r2SCAN run on Rb2RhO4 in C2/m, no. 12 finished: magnetization M = 0.00 μB/atom
r2SCAN run on MnCu5Au6 in P2/m, no. 10 finished: heat of formation = -0.09 eV atom⁻¹
r2SCAN run on ZrRhAs in Pnma finished: d_NN(Rh–As) = 2.50 angstrom, d_NN(Zr–As) = 2.77 angstrom
r2SCAN run on Ba2CaAu in P4mm, Sr substituting for Ba (9-fold site), 1 in 16 finished: a = 3.925 angstrom, length of lattice vector c = 10.71 angstrom, ⟨d⟩ from the doped site to its 9 NNs = 3.627 angstrom, change in cell volume per atom = -0.742 %
r²SCAN+rVV10 run on Cs2TiTe3 in Cmcm, (021) surface finished: surface energy σ = 0.30 J m-2
r2SCAN run on Hf6MoPt in I4/mmm, no. 139 finished: N(E_F) = 1.04 per eV per atom
r2SCAN run on PtC2N2H8Cl2 in P-1, no. 2 finished: non-SOC r2SCAN band gap = 2.11 eV
r2SCAN run on TlThF5 in P21/c, no. 14 finished: hole effective mass at 2 degrees from the crystallographic c direction = 5.0 mₑ, hole effective mass along b = 5.6 mₑ, hole effective mass at 2° from the normal to the bc plane = 12 mₑ
r2SCAN run on Y2Ir3PdSi4 in P-4m2 finished: heat of formation = -1.08 eV atom⁻¹
r²SCAN+rVV10 run on ZnAl2O4(100) [Fd-3m] covered by CaMg2Bi2(0001) [P-3m1] finished: shortest nearest-neighbor distance across the interface = 1.88 angstrom, interfacial dipole energy = -1.17 eV
r2SCAN run on MnFe7 (104) surface in I4/mmm, no. 139 finished: surface energy σ = 2.43 J m-2
r2SCAN run on aeschynite-type calcium metatantalate finished: single-axis rms displacement u_rms (Ca, 298 K) = 0.080 angstrom, single-axis rms displacement u_rms (Ta, 298 K) = 0.059 angstrom, single-axis rms displacement u_rms (O, 298 K) = 0.075 angstrom
r2SCAN run on Ca2SeS in R-3m, no. 166 finished: shear elastic modulus = 39.4 GPa, elastic modulus (E) = 95.9 GPa, Poisson's ratio (μ) = 0.22, crystallographic density D_x = 3.23 g/cc, bulk modulus of elasticity = 56.4 GPa, universal elastic anisotropy index = 0.25
PBE0 run on corundum (alumina), oxygen-germanium pair (O(i)–Ge(Al)) finished: metastable (1-/2-) charge transition level above the VBM = 6.42 eV, metastable (2-/3-) charge transition level above the VBM = 6.39 eV
r2SCAN run on Sr2RhAgC in P4/mmm, no. 123 finished: R at λ = 450 nm = 45 %, R at λ = 550 nm = 49 %, R at λ = 633 nm = 52 %, R at λ = 650 nm = 51 %
r2SCAN run on Sr2Pt4BiAs3 in P-4m2 finished: plasma frequency = 3.83 eV, root-mean-square Fermi velocity = 5.13 ×10⁵ m/s, ρ·λ = 19.1 ×10⁻¹⁶ Ω m², minimum plasma frequency = 2.81 eV, largest principal plasma frequency = 4.25 eV, best-axis ρλ = 15.2 ×10⁻¹⁶ Ω m²
r2SCAN run on Cu6Zn8Si in R-3, no. 148 finished: wavelength of the dip in reflectivity = 430 nm, dip reflectance = 55 %
HSE06 run on Cd4HgSe5 in I-4m2, no. 119 finished: heat of formation = -0.67 eV atom⁻¹
r2SCAN run on Ti3NbGa2 in P4/mmm, no. 123 finished: ε_2^inter(3 eV) = 16, ε_2^inter(5 eV) = 12
r²SCAN with HSE06 band edges run on Ba3Ti2O7 in Fmm2, Ti vacancy, in the growth that favours it most (remark: further charges may be stable) finished: formation energy for E_F in the middle of the band gap = 2.34 eV
r²SCAN+rVV10 with HSE06 band edges run on Na2AuSb in Cmcm, no. 63, chromium incorporated on the sodium sublattice (Cr(Na)) finished: number of unpaired electrons per defect of charge +1 = 4, number of unpaired electrons per defect of charge 0 = 5
HSE06 run on kesterite copper cadmium germanium selenide in I-4, no. 82 finished: volume per atom = 23.5 A^3/atom
r²SCAN+U and HSE06 run on Ca2V3O8 in P63, no. 173 (remark: signs depend on the cell's orientation) finished: piezoelectric charge coefficient d14 = -76.0 pC/N, piezoelectric charge coefficient d15 = 23.6 pC/N, piezoelectric charge coefficient d31 = 1.0 pC/N, piezoelectric charge coefficient d33 = 0.6 pC/N
HSE06 run on SrPrCuTe3 in Cmcm, no. 63 (remark: 4f levels left out) finished: computed minimum direct band gap = 1.45 eV, computed E_g (with SOC) = 0.92 eV, computed minimum vertical band gap in the presence of SOC = 1.29 eV
r2SCAN run on BaHf(AsO4)2 in C2/m, no. 12 finished: formation energy relative to the convex hull = 0.0 meV/atom, cohesion energy = 5.49 eV atom⁻¹, crystallographic density D_x = 5.17 g/cc, formation energy per atom including spin-orbit coupling = -2.413 eV atom⁻¹
LDA run on Y9Al3N2 in P-3m1, no. 164, neutral nitrogen self-interstitial (N(i)), 28-atom cell finished: DOS within ~0.4 eV of E_F = 0.523 states/eV per atom
r²SCAN+rVV10 shifted to the HSE06 gap run on SbAsTeSe2 in R3m, no. 160 finished: computed onset energy in excess of the band gap E_g = 0.33 eV, direct absorption edge (α = 10 μm⁻¹) = 1.15 eV, absorption coefficient at 589 nm from direct transitions = 66 per μm, maximum theoretical PV efficiency for a 0.5-micrometer-thick absorber (direct absorption only) = 12.0 %
HSE06 run on YB6 in Pm-3m finished: volume per atom = 9.7 A^3/atom
r2SCAN run on Mg3Cu2Ga3 in Cmcm, no. 63 finished: wavelength of the dip in reflectivity = 520 nm, dip reflectance = 66 %
r2SCAN run on Mg4NiPt3 in I4/mmm, no. 139 finished: mean Bader atomic volume of magnesium = 5.1 Å³, mean Bader atomic volume of nickel = 18.7 Å³, mean Bader atomic volume of platinum = 27.1 Å³
r2SCAN run on TaNbPt2Zn8 in C2/m finished: lowest optical phonon frequency at Γ (imaginary shown as negative) = -62.49 cm⁻¹
r²SCAN+rVV10 run on Fr2PaPo3 in C2/m finished: avg. Bader charge (Fr) = 0.74 e, avg. Bader charge (Pa) = 1.82 e, avg. Bader charge (Po) = -1.10 e